{"formula": "Sc3Ga3Si", "sg": "Imm2", "xc": "DFT-r2SCAN", "per-atom electron population of the occupied Si(3p) states": 3.1, "centroid of the occupied Si 3p PDOS (EF = 0) [eV]": -3.59}
{"formula": "TlInHfBr6", "sg": "P-31c", "xc": "r2SCAN+rVV10", "per-atom electron population of the occupied Tl(6s) states": 2.0, "occupied Tl 6s band center relative to the valence band maximum [eV]": -4.03, "per-atom electron population of the occupied Tl(6p) states": 0.8, "per-atom electron population of the occupied In(5s) states": 1.9, "occupied In 5s band center relative to the valence band maximum [eV]": -2.06, "per-atom electron population of the occupied In(5p) states": 0.8}
{"formula": "Cs4CdGe2O7", "sg": "P-1", "xc": "DFT-r2SCAN", "per-atom electron population of the occupied Ge(4p) states": 1.0, "occupied Ge 4p band center relative to the valence band maximum [eV]": -3.63, "per-atom electron population of the occupied O(2p) states": 5.2, "occupied O 2p band center relative to the valence band maximum [eV]": -1.81}
{"formula": "Rb2UPo3", "sg": "C2/m", "xc": "r2SCAN+rVV10", "per-atom electron population of the occupied Rb(4p) states": 6.0, "occupied Rb 4p band center relative to the valence band maximum [eV]": -11.33, "per-atom electron population of the occupied U(6d) states": 2.3, "occupied U 6d band center relative to the valence band maximum [eV]": -2.55, "per-atom electron population of the occupied U(5f) states": 2.9, "occupied U 5f band center relative to the valence band maximum [eV]": -0.59}
{"formula": "Ca2Cu2Ag", "sg": "P4/mbm", "xc": "DFT-r2SCAN", "per-atom electron population of the occupied Cu(3d) states": 9.9, "centroid of the occupied Cu 3d PDOS (EF = 0) [eV]": -3.00, "per-atom electron population of the occupied Ag(4d) states": 9.9, "centroid of the occupied Ag 4d PDOS (EF = 0) [eV]": -4.84}
{"formula": "CaMg8Ir4", "sg": "I4/mmm", "xc": "DFT-r2SCAN", "per-atom electron population of the occupied Ir(5d) states": 8.7, "centroid of the occupied Ir 5d PDOS (EF = 0) [eV]": -2.17}
{"formula": "Hf2PtAg3", "sg": "P4mm", "xc": "DFT-r2SCAN", "per-atom electron population of the occupied Hf(5d) states": 3.1, "centroid of the occupied Hf 5d PDOS (EF = 0) [eV]": -2.80, "per-atom electron population of the occupied Pt(5d) states": 8.9, "centroid of the occupied Pt 5d PDOS (EF = 0) [eV]": -3.75, "per-atom electron population of the occupied Ag(4d) states": 9.7, "centroid of the occupied Ag 4d PDOS (EF = 0) [eV]": -5.65}
{"formula": "KCeHg2Br8", "sg": "P-1", "xc": "r2SCAN+rVV10", "per-atom electron population of the occupied K(3p) states": 6.0, "occupied K 3p band center relative to the valence band maximum [eV]": -13.66, "per-atom electron population of the occupied Ce(5d) states": 1.6, "per-atom electron population of the occupied Ce(4f) states": 1.2, "occupied Ce 4f band center relative to the valence band maximum [eV]": -0.31, "per-atom electron population of the occupied Hg(5d) states": 9.9}
{"formula": "Mg(IO3)2·4H2O", "sg": "P21/c", "xc": "r2SCAN+rVV10", "per-atom electron population of the occupied H(1s) states": 0.4, "occupied H 1s band center relative to the valence band maximum [eV]": -6.44, "per-atom electron population of the occupied I(5p) states": 2.3, "occupied I 5p band center relative to the valence band maximum [eV]": -4.56, "per-atom electron population of the occupied O(2p) states": 5.0, "occupied O 2p band center relative to the valence band maximum [eV]": -2.41}
{"formula": "La3RhSb", "sg": "Pnma", "xc": "r2SCAN+rVV10", "per-atom electron population of the occupied La(5d) states": 2.1, "centroid of the occupied La 5d PDOS (EF = 0) [eV]": -2.04, "per-atom electron population of the occupied La(4f) states": 0.2, "centroid of the occupied La 4f PDOS (EF = 0) [eV]": -2.04, "per-atom electron population of the occupied Rh(4d) states": 8.2, "centroid of the occupied Rh 4d PDOS (EF = 0) [eV]": -2.87}
{"formula": "C30H28F4N12O6", "sg": "P-1", "xc": "r2SCAN+rVV10", "per-atom electron population of the occupied C(2p) states": 2.6, "occupied C 2p band center relative to the valence band maximum [eV]": -5.09, "per-atom electron population of the occupied H(1s) states": 0.6, "occupied H 1s band center relative to the valence band maximum [eV]": -6.06, "per-atom electron population of the occupied O(2p) states": 4.7, "occupied O 2p band center relative to the valence band maximum [eV]": -3.48}
{"formula": "Y5Mg13Cu5", "sg": "Cmcm", "xc": "DFT-r2SCAN", "per-atom electron population of the occupied Y(4d) states": 2.5, "centroid of the occupied Y 4d PDOS (EF = 0) [eV]": -1.57, "per-atom electron population of the occupied Cu(3d) states": 9.8, "centroid of the occupied Cu 3d PDOS (EF = 0) [eV]": -3.21}